Compound  Symmetry  Case  Method  Remark  Result
monoclinic Ba2GeTe2Se2  P21/m  K replacing Ba, Wyckoff position 2e (0.23, 0.25, 0.56), at the chemical potential limit most favorable to the defect  r²SCAN+rVV10 with HSE06 band edges  further charges may be stable  E_form at the VBM (q = -1) 0.74 eV
thiospinel CuTi2S4  Fd-3m  -  r2SCAN meta-GGA  -  maximum on-site magnetic moment 0.31 μ_B; volume magnetization μ0M 0.07 T; magnitude of the spin polarisation of the Fermi-level density of states 55 %; energy of the lowest non-ferromagnetic order relative to the ferromagnetic state 7 meV per magnetic atom
monoclinic Au2PbO5  C2/c  -  r²SCAN+rVV10  -  theoretical minimum direct band gap 1.02 eV
Zn2ScSbO6  R3  (11-20) surface, ending in 2 O over O, from the bulk band edges  r2SCAN meta-GGA  -  surface electron affinity (EA) 4.1 eV